First-principles data

- rock-salt RbI in Fm-3m: DFT (LDA) unit-cell volume 358.1 Å³, number of atoms in the cell 8, volume per atom 44.76 Å³
- Tl2In3Br3I2 in C2/m: PET-OMAD-S (machine-learned potential) unit cell volume (20 atoms) 734.4 Å³, volume per atom 36.72 Å³
- Ba2CoNbO6 in Fm-3m: DFT-r2SCAN unit-cell volume (Z = 4) 502.8 Å³, volume per atom 12.57 Å³
- potassium tetrafluoroargentate(II) in P2_1/c: DFT-r2SCAN unit cell volume 242.1 Å³, number of atoms in the cell 14